First-principles data

1. ZrWTe₈ (#89): PET-MAD-S 1.6 (machine-learned potential) unit-cell volume (Z = 1) 307.8 Å³, volume per atom 30.78 Å³
2. HfTi₅N₆ (#12): r2SCAN unit-cell volume 237.1 Å³, number of atoms in the cell 24
3. LuTaAs2 (P63/mmc): r2SCAN+rVV10 volume of the conventional unit cell (Z = 2) 156.8 Å³
4. Ba₂PdAu₃Ga₄ (#115): HSE12s cell volume V (10 atoms) 227.2 Å³, volume per atom 22.72 Å³
5. Ba₆P₂BrCl₃ (#12): r2SCAN+rVV10 conventional cell volume 809.3 Å³, number of atoms in the cell 24, volume per atom 33.72 Å³
6. Sc₆AlN₇ (#139): PBEsol conventional cell volume (Z = 2) 303.8 Å³
7. Fe₂NiPdN (#123): r2SCAN volume of the conventional unit cell 56.15 Å³, number of formula units Z 1, volume per atom 11.23 Å³
8. Mg₂Cr₃O₈ (#186): HSE06 volume of the conventional unit cell (26 atoms) 268.1 Å³